Simulation summary

Sr3VBiO8 in R3m was studied in PBEsol, where its lowest zone-center optical phonon frequency (negative if imaginary) equals -175.2 cm-1, its relative permittivity ε_r (electronic contribution, averaged over directions) equals 4.247 and its polarization-averaged long-wavelength refractive index equals 2.061.

Within rev-vdW-DF2, rhombohedral B4C in R-3m is found to have a compression modulus of 228 GPa. As measured, it has a bulk modulus of 254 GPa (rhombohedral, 298 K).

Within PBEsol, NiIr7 in Fm-3m is found to have an electrical resistivity at 300 K of 8.8 μΩ-cm.

Within r2SCAN, TmAlCO in P63mc is found to have an n-type DOS effective mass of 1.4 mₑ, a conduction band effective density of states N_c at 300 K of 4.2e+19 cm⁻³, an energy separation to the next conduction band of 0.18 eV, an effective mass of a hole (m*_h) of 0.93 mₑ, a m_dh* of 1.8 mₑ and an effective density of states for holes at T = 300 K of 6.2e+19 cm⁻³.

Conduction electrons in ZnTe in P6₃mc was studied in HSE06 with spin–orbit coupling, where its absolute Seebeck coefficient S(T = 600 K) at doping level N = 1e+18 cm⁻³ equals -324 uV/K, its absolute Seebeck coefficient S(T = 600 K) at doping level N = 1e+19 cm⁻³ equals -154 uV/K and its absolute Seebeck coefficient S(T = 600 K) at doping level N = 1e+20 cm⁻³ equals -114 uV/K.

Zr₂SnS₂Se₄ in P3m1 (uniaxially strained by +1.2% along [11-20]) was studied in rVV10, where its lowest zone-center optical phonon frequency (negative if imaginary) equals 21.16 cm-1.

Within r²SCAN+U, K₁₁LiMn₄O₁₆ in I-42m is found to have an E above hull of 7 meV atom⁻¹ and a volumetric mass density of 2.84 g cm⁻³.

Within r2SCAN, a single B ↔ C site swap in B₆C in R-3m (charge: 0) is found to have an energy required to interchange two atoms on nearby lattice sites of 0.59 eV.

Ce₂Ir₃Ge₅ in Ibam was studied in r2SCAN, where its nearest-neighbour bond length d(Ir–Ge) equals 2.41 Å and its nearest-neighbour bond length d(Ce–Ge) equals 3.00 Å.

Lu₂CN₂O₂ in P6₃/mmc was studied in HLE16, where its relative permittivity ε_r (electronic contribution, averaged over directions) equals 3.475, its polarization-averaged long-wavelength refractive index equals 1.864 and its optical anisotropy Δn (n_e − n_o) equals 0.307.

Within r²SCAN shifted to the HSE06 gap, La₃IrO₇ in Cmcm is found to have a long-wavelength limit of the optical refractive index n_∞ of 2.38, an ε_∞ of 5.67, a n(589 nm) of 2.80, a long-wavelength birefringence of 0.116, a refractive-index anisotropy at 589 nm of 0.759 and a direct absorption edge (α = 1 μm⁻¹) of 1.40 eV.

Zr5PdBi3 in P63/mcm was studied in r2SCAN, where its average interband dielectric loss factor ε″ over the 800–2500 nm band equals 35.

Within r2SCAN, the (11-1) surface of ZrSi₂O₆ in C2/c (outermost layer O, subsurface Si, from the bulk band edges) is found to have a conduction band minimum below the vacuum level of 3.04 eV.

SiTe in Cmc2₁ was studied in HSE06 with spin-orbit coupling where it matters, averaged at 300 K, over all directions, where its ⟨m_h*⟩ (HSE06) equals 0.61 mₑ.

Within r2SCAN, Sr₂Pd₃Ga₅ in Ibam is found to have a Drude plasma energy ħΩ_p of 3.35 eV, an rms electron group velocity at E_F of 4.77 ×10⁵ m/s, a figure of merit ρ_0λ of 22.4 ×10⁻¹⁶ Ω m², a minimum unscreened plasma frequency of 2.77 eV, a maximum Drude plasma frequency of 3.99 eV and a resistivity scaling figure of merit ρλ for the best axis of 16.3 ×10⁻¹⁶ Ω m².

Within r2SCAN, Ti₅Nb₂Rh in Fmm2 is found to have a width of the energy range where the principal components of Re ε differ in sign of 0.00 eV and an average interband dielectric loss factor ε″ over the 800–2500 nm band of 55.

Within r2SCAN, FrAcO₂ in P6₃/mmc is found to have a hole effective mass in the ab plane of 2.3 mₑ and a hole eff. mass (c direction) of 8.7 mₑ.

InAlSe3 in Cmc21 was studied in r²SCAN+rVV10 and r²SCAN (remark: signs depend on the cell's orientation), where its piezoelectric constant e15 equals 0.09 C m⁻², its piezoelectric constant e24 equals 0.04 C m⁻², its piezoelectric constant e31 equals 0.04 C m⁻², its piezoelectric constant e32 equals 0.01 C m⁻² and its piezoelectric constant e33 equals -0.28 C m⁻².

Tl₅Se₂Br in I4/mcm was studied in r²SCAN shifted to the HSE06 gap with spin–orbit coupling, where its theoretical excess of the optical onset over the energy gap equals 0.49 eV, its direct absorption edge (α = 10 μm⁻¹) equals 1.65 eV, its linear absorption coefficient (direct transitions, 589 nm) equals 27 per μm and its photovoltaic efficiency limit of a 0.5 μm film from direct optical transitions equals 6.6 %.

The (010) surface of Ga2Te5 in Pnnm was studied in r²SCAN+rVV10, where its surface energy equals 0.24 J/m2.

GaHfTa₂N₂ in P6₃/mmc was studied in r2SCAN, where its mean Ga Bader volume equals 17.7 Å^3, its mean Hf Bader volume equals 10.3 Å^3, its mean Ta Bader volume equals 14.7 Å^3 and its mean N Bader volume equals 10.6 Å^3.

Within HSE06, ZnIn₂SnN₄ in I-4 is found to have a theoretical E_g^dir of 0.804 eV and a directionally averaged hole effective mass (harmonic mean) of 0.198 mₑ.

Within r²SCAN with HSE06 band edges, boron on the tin site (B(Sn)) in BaGaSnH in P3m1 (host decomposition products as atomic reservoirs) is found to have a formation energy with the Fermi level at midgap of 2.42 eV.

Zr on Y's site in YSi3N5 in P212121 was studied in HSE06, where its (-2/-3) charge transition level above the VBM equals 4.72 eV.